formula & symmetry & theory & highest phonon energy ħω_max [meV] \\
\hline
BaSr2Al2Sn2 & Immm & r2SCAN & 45 \\
HfCuGe & I4/mmm & PBEsol with spin–orbit coupling & 32 \\